DFT results

PBEsol+DMFT gives TaTi2S2Se4 in Cm a Sommerfeld constant of 11.475 mJ/(mol K²).
DFT-r2SCAN predicts that monoclinic WPt$_8$Zn$_2$ in C2/m has a distance to the convex hull of 53 meV per atom, a cohesive energy (E$_{coh}$) of 5.46 eV/atom, a density of states at the Fermi level of 0.64 per eV per atom, an unenhanced Sommerfeld coefficient γ of 16.5 mJ/(mol K²), a density ρ of 18.92 g/cc and a ΔE$_f$ with SOC of -0.314 eV/atom.
DFT-r2SCAN gives orthorhombic Ca$_2$AgZn$_3$ in Fmmm a distance to the convex hull of 28 meV per atom, a cohesive energy (E$_{coh}$) of 2.19 eV/atom, a density of states at the Fermi level of 0.45 per eV per atom, an unenhanced Sommerfeld coefficient γ of 6.42 mJ/(mol K²) and a density ρ of 4.81 g/cc.
DFT-r2SCAN predicts that cubic PtCu$_3$ in Pm-3m has a heat capacity C$_v$ at 50 K of 29.2 J/(mol K), a heat capacity C$_v$ at 100 K of 66.0 J/(mol K), a heat capacity C$_v$ at 200 K of 89.2 J/(mol K), a heat capacity C$_v$ at 298 K of 94.8 J/(mol K), a heat capacity C$_v$ at 600 K of 98.4 J/(mol K) and a heat capacity C$_v$ at 1000 K of 99.2 J/(mol K).